Calculated properties

* BaCuGa in P-6m2: DFT-PBEsol conventional cell volume (Z = 1) 76.31 Å³
* MgTeO4 in I-4: DFT-HSE06 conventional cell volume 271.4 Å³, number of formula units Z 2
* O₂Ti in P3₂21, trigonal: GFN1-xTB (tight binding) conventional cell volume (Z = 3) 153.2 Å³
* O₄Rb₄Sn in P-1, triclinic: DFT-HSE06 conventional cell volume 412.4 Å³, number of formula units Z 2